First-principles data

orthorhombic LaCo2BC (Cmcm, #63) was studied in r2SCAN, where its energy above the ground-state hull equals 367 meV/atom, its cohesive energy per atom equals 5.41 eV/atom, its electronic density of states at the Fermi level N(EF) equals 0.60 per eV per atom, its Sommerfeld constant without mass enhancement equals 7.10 mJ/(mol K²) and its crystal density equals 7.24 g/cm3.